formula, symmetry, theory, result
cadmium protactinium plutonium oxide Cd2PaPuO8, Cmmm, r²SCAN, conduction-band density-of-states effective mass 15 m_0; conduction-band effective DOS at 300 K 1.4e+21 cm⁻³; separation between the lowest conduction band and the next one of the same spin 0.00 eV; m_h 2.0 m_0; density-of-states mass m_d* for holes 5.5 m_0; N_v at 300 K 3.2e+20 cm⁻³
C14H10CdN2O5, P2/c, r²SCAN+rVV10, electron m* (∥ b) 3.7 m_0; electron effective mass m_e* along the c direction 8.2 m_0